First-principles data

crystal & space group & theory & electron density-of-states effective mass [m_0] & hole density-of-states effective mass [m_0] & smallest vertical gap to the next band up among states near the conduction band edge [eV] & electron effective mass in the lightest direction [m_0] & maximum directional electron effective mass [m_0] & energy separation between the CBM and the opposite-spin conduction band edge [eV] \\
\hline
CdClF & P4/nmm & r2SCAN+rVV10 & 0.27 & 5.37 & 1.58 & 0.26 & 0.33 & 0.00 \\